formula; space group; case; method; remark; result
MgCuGaSn3As6; P21; -; r²SCAN; -; bulk modulus 57 GPa
Cu2 Ni1 Pt2; C2/m, #12; -; r²SCAN; -; states at the Fermi level 0.62 per eV per atom
cubic SiC2N4 (111)/hexagonal MoS2 (0001) junction; -; -; r2SCAN+rVV10; -; shortest distance across 2.33 Å
Cr1 S4 Te1; P2/m, #10; -; HSE06; -; computed least direct gap 0.75 eV
Ca2ZnSbN; P4/mmm; -; r2SCAN+SOC; The undoped crystal's own electrons and holes change the coefficient by 10 μV/K or more up to 10²¹ per cm³ at 300 K, up to 10²¹ at 600 K and up to 10²¹ at 900 K, and the second set's often at heavier doping and lower temperature too. Those values hang on the overlap, and on giving electrons and holes the same relaxation time. r2SCAN can close a real gap. HSE06 gives these bands no gap; "undoped conductivity over relaxation time (a, 300 K) 38 ×10¹⁸ per Ω m s; undoped conductivity over relaxation time (a, 600 K) 38 ×10¹⁸ per Ω m s; undoped conductivity over relaxation time (a, 900 K) 39 ×10¹⁸ per Ω m s; undoped conductivity over relaxation time (c, 300 K) 130 ×10¹⁸ per Ω m s; undoped conductivity over relaxation time (c, 600 K) 130 ×10¹⁸ per Ω m s; undoped conductivity over relaxation time (c, 900 K) 140 ×10¹⁸ per Ω m s"
CaF2; Fm-3m; S on F's site; HSE06; further charges may be stable; "transition level above valence band (0/-1) 4.83 eV; transition level below conduction band (0/-1) 4.62 eV"
N5 Sc3 Zn3; P63/mmc, #194; neutral missing nitrogen atom, nitrogen-rich environment; r²SCAN; -; formation energy 0.3 eV
Ag3 Cl6 Sc1; R-3, #148; -; r²SCAN; -; "hole mass (in the ab plane) 2.2 m_e; hole mass (along c) 5.7 m_e"
Y2GeS; I41/amd; -; r²SCAN; -; states at the Fermi level 0.14 per eV per atom
Al3 Ga2 Hf1; P-4m2, #115; -; r²SCAN; -; "interband ε2 (3 eV) 20; interband ε2 (5 eV) 12"
Pnma NiSi(111) on I4/mmm In(101); -; -; r2SCAN+rVV10; -; "work of separation 2.27 J/m²; shortest distance across 2.51 Å; contact potential 0.54 eV"
GaAl6N7; Imm2; C substituting for N (site 1 of 4), 14.3% C; r²SCAN; -; "lattice constant a 3.067 Å; lattice constant b 21.86 Å; lattice constant c 4.518 Å; mean distance from the doped site to its 4 nearest neighbours 2.007 Å; change in volume per atom 2.513 %"
Ge1 Pt8; I4/mmm, #139; -; r²SCAN; -; bulk modulus 255 GPa
V3O7; C2/c; -; r2SCAN+U; -; "rms displacement along one axis at 0 K (V) 0.038 Å; rms displacement along one axis at 0 K (O) 0.061 Å"
Ge1 Se6 Si1 Sn2; P21, #4; -; rVV10; -; formation energy -0.4 eV/atom
Al1 Ta2; P-62m, #189; -; PET-MAD-S 1.6 (machine-learned potential); without LO-TO splitting; highest zone-center phonon 339 cm-1